First-principles data

Formula	Symmetry	Method	Remark	Total spin moment per formula unit [μB]
iron aluminum silicide Fe$_{3}$Al$_{2}$Si$_{4}$	Cmcm, orthorhombic	r2SCAN	-	0.00
magnesium zinc titanium oxide Mg$_{18}$Zn$_{8}$TiO$_{27}$	R$\bar{3}$m, rhombohedral	r²SCANh	the magnetic order is undecided	2.00
hafnium iridium germanide Hf$_{2}$IrGe	Amm2, orthorhombic	r2SCAN	-	0.00
lanthanum rhenium oxide La$_{3}$Re$_{2}$O$_{9}$	P$\bar{1}$, triclinic	r2SCAN	-	0.00
intermetallic Ru$_{4}$FeIr$_{4}$	I4/mmm, tetragonal	PBEsol	-	1.28
Fe2ZnSi	P4/mmm	vdW-DF2	another spin order may be lower	1.37
tungsten molybdenum sulfide W$_{5}$Mo$_{4}$S$_{30}$	P3, trigonal	HSE06+D3	-	0.00
intermetallic VAu$_{2}$	Cmcm, orthorhombic	MS2	in its own antiferromagnetic order	0.00
sodium bismuth oxide NaBiO$_{2}$	C2/c, monoclinic	r²SCAN+rVV10	-	0.00
barium calcium ruthenium oxide Ba$_{2}$CaRuO$_{6}$	I4/m, tetragonal	PBEsol	not the ground state	1.91
Mg4AlB	P6/mmm	PBE	-	0.00
intermetallic KMnBi	P4/nmm, tetragonal	PBE	-	0.00